Computed values

formula; case; theory; remark; vertical trap level above the valence band edge for q = +1 → 0 [eV]; vertical (Franck–Condon) +1 → 0 transition level below the CBM [eV]; vertical trap level above the valence band edge for q = 0 → +1 [eV]; vertical (Franck–Condon) 0 → +1 transition level below the CBM [eV]; vertical trap level above the valence band edge for q = 0 → -1 [eV]; vertical (Franck–Condon) 0 → -1 transition level below the CBM [eV]
Al40O60 glass (at.%); Pd dopant on an Al site, arithmetic mean over sites; hybrid DFT (HSE06); "this method missed its lab check; a learned potential made the glass"; 2.65; 2.82; -0.05; 5.53; 3.81; 1.65